First-principles data

r2SCAN, initial state alone gives BeIn2O4 (space group Pnma) (element: In) a mean In 3d5/2 core-electron binding energy (CEBE) neglecting final-state effects of 440.89 eV and a span of 3d5/2 core-level energies over all indium sites without final-state effects of 0.26 eV.